First-principles data

Compound	Space group	Theory	Result
tetragonal Os2La5Si2Sb2O3Br	P4/nmm, tetragonal	r²SCAN+rVV10	unit-cell volume 648.3 Å³; number of formula units Z 2
A15 SnTa3	-	HSE06 hybrid DFT	unit-cell volume (Z = 2) 148.4 Å³
triclinic C8H6Br4	P-1, triclinic	r²SCAN+D3(BJ)	unit-cell volume 262.8 Å³; number of formula units Z 1
tetragonal InPS4	I-4, tetragonal	DFT-LDA	unit-cell volume (Z = 2) 269.6 Å³
Sn4SiS4Se6	P3m1	r²SCAN+D3(BJ)	unit-cell volume (15 atoms) 359.2 Å³
TiSiO4	Pmmm	rigid-ion Morse (force field)	unit-cell volume (Z = 2) 112.7 Å³
monoclinic cerium(III) phosphate	C2/m, monoclinic	r²SCAN+U	unit-cell volume 319.7 Å³; number of formula units Z 4
tetragonal AgZr	P4/mmm, tetragonal	PET-MAD-S 1.6 (machine-learned potential)	unit-cell volume (2 atoms) 39.67 Å³
BaNiS3	P63/mmc	DFT (PBEsol)	unit-cell volume (Z = 2) 204.3 Å³; volume per atom 20.43 Å³
orthorhombic ThBaS3	Pnma, orthorhombic	r2SCAN meta-GGA	unit-cell volume (Z = 4) 538.0 Å³
rhombohedral Cu6Pt	R-3, rhombohedral	WC	unit-cell volume (hexagonal axes) 254.3 Å³; number of atoms in the cell 21
trigonal BiAlCsH	P3m1, trigonal	DFT (PBEsol)	unit-cell volume (4 atoms) 117.4 Å³
tetragonal Ga3ZnLa	I-4m2, tetragonal	DFT (PBEsol)	unit-cell volume 192.7 Å³; number of formula units Z 2
tetragonal HgLi2SiTe4	I-42m, tetragonal	MACE-MPA-0+D3(BJ) (machine-learned potential)	unit-cell volume 472.0 Å³; number of formula units Z 2
rhombohedral CoCu2W	R-3m, rhombohedral	PET-OMat-S (machine-learned potential)	unit-cell volume (hexagonal axes, Z = 3) 157.3 Å³
cubic antiperovskite Mg3PN	-	r²SCAN+rVV10	unit-cell volume 71.20 Å³; number of atoms in the cell 5